Computed values

r2SCAN shifted to the HSE06 gap run on Ca4AsPO (I4mm) finished: calculated onset above band gap = 0.22 eV, onset of direct absorption at 10 per μm = 3.02 eV, direct absorption at 589 nm = 0.00 per μm, efficiency of an ideal solar cell 0.5 μm thick by direct absorption = 15.1 %
r2SCAN shifted to the HSE06 gap run on Na3Ta2NbN6 (C2/m) finished: calculated onset above band gap = 0.48 eV, onset of direct absorption at 10 per μm = 2.66 eV, direct absorption at 589 nm = 0.00 per μm, efficiency of an ideal solar cell 0.5 μm thick by direct absorption = 8.6 %
r2SCAN shifted to the HSE06 gap with spin–orbit coupling run on Ba2BiGaO (P2_1/m, No. 11) finished: calculated onset above band gap = 0.07 eV, onset of direct absorption at 10 per μm = 1.36 eV, direct absorption at 589 nm = 39 per μm, efficiency of an ideal solar cell 0.5 μm thick by direct absorption = 10.9 %
r2SCAN shifted to the HSE06 gap run on Li3BaReN3 (R-3) finished: calculated onset above band gap = 0.12 eV, onset of direct absorption at 10 per μm = 1.58 eV, direct absorption at 589 nm = 23 per μm, efficiency of an ideal solar cell 0.5 μm thick by direct absorption = 27.9 %
r2SCAN+rVV10 shifted to the HSE06 gap run on Br3FPdTl2 (Amm2, No. 38) finished: calculated onset above band gap = 0.93 eV, onset of direct absorption at 10 per μm = 3.64 eV, direct absorption at 589 nm = 0.00 per μm, efficiency of an ideal solar cell 0.5 μm thick by direct absorption = 7.2 %
r2SCAN shifted to the HSE06 gap run on AgInS4Zn2 (I-42m, No. 121) finished: calculated onset above band gap = 0.04 eV, onset of direct absorption at 10 per μm = 3.46 eV, direct absorption at 589 nm = 0.00 per μm, efficiency of an ideal solar cell 0.5 μm thick by direct absorption = 17.4 %
r2SCAN+U shifted to the HSE06 gap run on FeLu2O6Ti (P-1, No. 2) finished: calculated onset above band gap = 0.07 eV, onset of direct absorption at 10 per μm = 3.94 eV, direct absorption at 589 nm = 0.00 per μm, efficiency of an ideal solar cell 0.5 μm thick by direct absorption = 7.8 %
r2SCAN shifted to the HSE06 gap run on BaCo2N4Sr4 (P4/ncc, No. 130) finished: calculated onset above band gap = 0.21 eV, onset of direct absorption at 10 per μm = 1.69 eV, direct absorption at 589 nm = 9.9 per μm, efficiency of an ideal solar cell 0.5 μm thick by direct absorption = 26.7 %
r2SCAN+rVV10 shifted to the HSE06 gap run on Pb4PoS4Sn (R3m, No. 160) finished: calculated onset above band gap = 0.12 eV, onset of direct absorption at 10 per μm = 1.42 eV, direct absorption at 589 nm = 40 per μm, efficiency of an ideal solar cell 0.5 μm thick by direct absorption = 15.3 %
r2SCAN+rVV10 shifted to the HSE06 gap run on Cl2HgSn (R-3m, No. 166) finished: calculated onset above band gap = 0.60 eV, onset of direct absorption at 10 per μm = 3.21 eV, direct absorption at 589 nm = 0.00 per μm, efficiency of an ideal solar cell 0.5 μm thick by direct absorption = 7.8 %
r2SCAN shifted to the HSE06 gap run on CuRhS2 (P2_1/m, No. 11) finished: calculated onset above band gap = 0.40 eV, onset of direct absorption at 10 per μm = 2.11 eV, direct absorption at 589 nm = 9.4 per μm, efficiency of an ideal solar cell 0.5 μm thick by direct absorption = 16.9 %
r2SCAN shifted to the HSE06 gap run on AgScSe2 (R3m, No. 160) finished: calculated onset above band gap = 0.84 eV, onset of direct absorption at 10 per μm = 2.76 eV, direct absorption at 589 nm = 0.00 per μm, efficiency of an ideal solar cell 0.5 μm thick by direct absorption = 7.1 %
r2SCAN shifted to the HSE06 gap run on Dy3NSe3 (Pnma) (remark: 4f levels left out) finished: calculated onset above band gap = 0.37 eV, onset of direct absorption at 10 per μm = 2.98 eV, direct absorption at 589 nm = 0.065 per μm, efficiency of an ideal solar cell 0.5 μm thick by direct absorption = 13.5 %
r2SCAN+U shifted to the HSE06 gap run on CoMg30O32V (P4/mmm, No. 123) finished: calculated onset above band gap = 0.02 eV, onset of direct absorption at 10 per μm = 2.49 eV, direct absorption at 589 nm = 0.00 per μm, efficiency of an ideal solar cell 0.5 μm thick by direct absorption = 3.4 %
r2SCAN shifted to the HSE06 gap with spin–orbit coupling run on AgAtIn2Te3 (Cm, No. 8) finished: calculated onset above band gap = 0.15 eV, onset of direct absorption at 10 per μm = 2.04 eV, direct absorption at 589 nm = 12 per μm, efficiency of an ideal solar cell 0.5 μm thick by direct absorption = 26.7 %
r2SCAN+rVV10 shifted to the HSE06 gap run on AsPo2Rb (R-3m, No. 166) finished: calculated onset above band gap = 0.22 eV, onset of direct absorption at 10 per μm = 1.07 eV, direct absorption at 589 nm = 62 per μm, efficiency of an ideal solar cell 0.5 μm thick by direct absorption = 8.3 %
r2SCAN shifted to the HSE06 gap run on PSiZn (C2/m, No. 12) finished: calculated onset above band gap = 0.80 eV, onset of direct absorption at 10 per μm = 2.80 eV, direct absorption at 589 nm = 2.9 per μm, efficiency of an ideal solar cell 0.5 μm thick by direct absorption = 11.4 %
r2SCAN+U shifted to the HSE06 gap run on CrFe3O24P6Sn2 (R3, No. 146) finished: calculated onset above band gap = 0.74 eV, onset of direct absorption at 10 per μm = 3.65 eV, direct absorption at 589 nm = 0.012 per μm, efficiency of an ideal solar cell 0.5 μm thick by direct absorption = 14.1 %
r2SCAN shifted to the HSE06 gap with spin–orbit coupling run on I5RbTl4 (Immm, No. 71) finished: calculated onset above band gap = 0.00 eV, onset of direct absorption at 10 per μm = 3.16 eV, direct absorption at 589 nm = 0.00 per μm, efficiency of an ideal solar cell 0.5 μm thick by direct absorption = 10.8 %
r2SCAN+U shifted to the HSE06 gap run on NiO6TaTi (P4_2nm, No. 102) finished: calculated onset above band gap = 0.17 eV, onset of direct absorption at 10 per μm = 2.37 eV, direct absorption at 589 nm = 0.00 per μm, efficiency of an ideal solar cell 0.5 μm thick by direct absorption = 16.1 %
r2SCAN shifted to the HSE06 gap run on EuH8Mg2Os (P-3m1, No. 164) finished: calculated onset above band gap = 0.37 eV, onset of direct absorption at 10 per μm = 3.00 eV, direct absorption at 589 nm = 0.00 per μm, efficiency of an ideal solar cell 0.5 μm thick by direct absorption = 10.6 %
r2SCAN+rVV10 shifted to the HSE06 gap run on CdI (P-3m1, No. 164) finished: calculated onset above band gap = 0.08 eV, onset of direct absorption at 10 per μm = 3.37 eV, direct absorption at 589 nm = 0.00 per μm, efficiency of an ideal solar cell 0.5 μm thick by direct absorption = 9.3 %
r2SCAN shifted to the HSE06 gap run on BiCuO2 (P6_3/mmc, No. 194) finished: calculated onset above band gap = 1.21 eV, onset of direct absorption at 10 per μm = 3.35 eV, direct absorption at 589 nm = 0.00 per μm, efficiency of an ideal solar cell 0.5 μm thick by direct absorption = 4.0 %
r2SCAN+rVV10 shifted to the HSE06 gap run on MgSb2S4 (C2/m) finished: calculated onset above band gap = 0.52 eV, onset of direct absorption at 10 per μm = 3.10 eV, direct absorption at 589 nm = 0.00 per μm, efficiency of an ideal solar cell 0.5 μm thick by direct absorption = 9.4 %
r2SCAN shifted to the HSE06 gap run on Cr3CsS3 (P6_3/m, No. 176) finished: calculated onset above band gap = 0.01 eV, onset of direct absorption at 10 per μm = 2.16 eV, efficiency of an ideal solar cell 0.5 μm thick by direct absorption = 25.2 %
r2SCAN+U+rVV10 shifted to the HSE06 gap run on Br3I3V2 (Pm, No. 6) finished: calculated onset above band gap = 0.14 eV, onset of direct absorption at 10 per μm = 2.29 eV, direct absorption at 589 nm = 5.2 per μm, efficiency of an ideal solar cell 0.5 μm thick by direct absorption = 21.5 %
r2SCAN+rVV10 shifted to the HSE06 gap run on NpS4Zr (C2/m, No. 12) finished: calculated onset above band gap = 0.26 eV, onset of direct absorption at 10 per μm = 2.95 eV, direct absorption at 589 nm = 0.00 per μm, efficiency of an ideal solar cell 0.5 μm thick by direct absorption = 11.6 %
r2SCAN+rVV10 shifted to the HSE06 gap run on NpICl3 (P21/m) finished: calculated onset above band gap = 0.01 eV, onset of direct absorption at 10 per μm = 2.77 eV, direct absorption at 589 nm = 2.4 per μm, efficiency of an ideal solar cell 0.5 μm thick by direct absorption = 20.7 %
r2SCAN+U shifted to the HSE06 gap run on Sr3LaMn2Ti2O12 (R-3m) finished: calculated onset above band gap = 0.04 eV, onset of direct absorption at 10 per μm = 1.99 eV, efficiency of an ideal solar cell 0.5 μm thick by direct absorption = 16.3 %
r2SCAN+U+rVV10 shifted to the HSE06 gap run on Cl3Ti (C2/m, No. 12) finished: calculated onset above band gap = 0.08 eV, onset of direct absorption at 10 per μm = 4.59 eV, direct absorption at 589 nm = 0.00 per μm, efficiency of an ideal solar cell 0.5 μm thick by direct absorption = 6.2 %
r2SCAN+rVV10 shifted to the HSE06 gap run on Bi4LaPaSr2 (P2/m, No. 10) finished: calculated onset above band gap = 0.11 eV, onset of direct absorption at 10 per μm = 1.05 eV, direct absorption at 589 nm = 42 per μm, efficiency of an ideal solar cell 0.5 μm thick by direct absorption = 11.8 %
r2SCAN shifted to the HSE06 gap run on Na2O4Os (P-62m, No. 189) finished: calculated onset above band gap = 0.16 eV, onset of direct absorption at 10 per μm = 3.89 eV, direct absorption at 589 nm = 7.0 per μm, efficiency of an ideal solar cell 0.5 μm thick by direct absorption = 19.3 %